Simulation summary

Q: What does N12-SX give for Rb2AgCoCl6 (10-10) [No. 164] (5.9-Å-thick slab)?
A: The calculated bandgap energy is 2.63 eV.

Task: estimate the HSE06 result for ZnSe.
Answer: calculated bandgap energy 2.42 eV
Experiment gives it a band gap of 2.67 eV (300 K, direct).

Q: What does r²SCAN give for LiB(OH)4 [No. 61]?
A: The calculated bandgap energy is 6.24 eV.

Q: What does r²SCAN+U give for MnHf4(PO4)6 [No. 148]?
A: The calculated bandgap energy is 4.92 eV.

Q: What does HSE06 give for In2CuSn [No. 225] (4 GPa)?
A: The calculated bandgap energy is 0.00 eV.

Task: estimate the GW (G0W0@r²SCAN) result for MnCO3 [No. 13].
Answer: calculated bandgap energy 6.29 eV

Task: estimate the HSE06 result for IrP3O9 [No. 2].
Answer: calculated bandgap energy 4.29 eV

Q: What does PBEsol+DMFT give for FeIrPt6 [No. 139] ((001)-plane biaxial strain: +2%)?
A: The calculated bandgap energy is 0.00 eV.

Q: What does HSE06 give for BaSrAu2P2 [P-3m1]?
A: The calculated bandgap energy is 0.00 eV.

Task: estimate the optB86b-vdW result for Rb2I3Br [No. 12] (lattice fixed to that of K2I3Br).
Answer: calculated bandgap energy 1.90 eV

Task: estimate the HSE06 result for Ca2LaScS4 [No. 10].
Answer: calculated bandgap energy 0.00 eV

Q: What does HSE06+D3 give for Cu3TaTe3S [No. 160]?
A: The calculated bandgap energy is 1.60 eV.

Task: estimate the HSE06 result for AgCrP2Se6 [C2/c].
Answer: calculated bandgap energy 1.50 eV

Q: What does r²SCAN give for Y6IrO12 [No. 148] (uniaxially strained by +3% along [0001])?
A: The calculated bandgap energy is 1.00 eV.

Q: What does BLYP give for Y3Au2Si [No. 123]?
A: The calculated bandgap energy is 0.00 eV.

Q: What does HSE06 give for a random solid solution of VRhO3 [No. 167]?
A: The calculated bandgap energy is 2.25 eV.

Q: What does HSE06 give for LaPaPt2Ge2 [P-3m1]?
A: The calculated bandgap energy is 0.00 eV.

Q: What does HSE06 give for AlPo [No. 194]?
A: The calculated bandgap energy is 1.13 eV.

Task: estimate the HSE03 result for VCo [No. 221].
Answer: calculated bandgap energy 0.00 eV

Task: estimate the PBEsol result for Ba2GeO4 [No. 139] (+2% strain along [001], no Poisson relaxation).
Answer: calculated bandgap energy 2.39 eV

Task: estimate the HSE06 result for MgZn2TeO6 [No. 15].
Answer: calculated bandgap energy 3.64 eV

Q: What does r²SCAN0 give for Lu2MgS4 [No. 227]?
A: The calculated bandgap energy is 3.89 eV.

Q: What does r²SCAN give for MnGe2O6 [No. 58]?
A: The calculated bandgap energy is 1.57 eV.

Task: estimate the HSE06 result for Pt4Pb [No. 87].
Answer: calculated bandgap energy 0.00 eV